Simulation summary

Al6 B2 Re3 Sc1 (#191) was studied in r²SCAN, where its magnetic moment equals 0.00 μB/formula unit.

Co1 Re1 Ta1 (#156) was studied in AM05 (remark: another spin order may be lower), where its magnetic moment equals 2.05 μB/formula unit.

Within r²SCAN, V6CrGa (Pm-3) is found to have a magnetic moment of 0.14 μB/formula unit.

NdTb3Zn2 (P21/m) was studied in r²SCAN (remark: 4f moments left out), where its magnetic moment equals 0.00 μB/formula unit.